{"formula": "Pd₂Au₈InSn", "sg": "P1̄", "xc": "HSEsol", "conventional cell volume [Å³]": 205.1, "number of atoms in the cell": 12}
{"formula": "NbVAu₂Al₂", "sg": "C2/m", "xc": "MACE-MPA-0 (machine-learned potential)", "conventional cell volume [Å³]": 192.9, "number of atoms in the cell": 12, "volume per atom [Å³]": 16.07}
{"formula": "Ti₂NbN₃", "sg": "I4/mmm", "xc": "GGA-PBEsol", "conventional cell volume (Z = 2) [Å³]": 116.8}
{"formula": "InGaAlSb3", "sg": "P3m1", "xc": "PET-OMat-S (machine-learned potential)", "conventional cell volume [Å³]": 193.5, "number of formula units Z": 1, "volume per atom [Å³]": 32.25}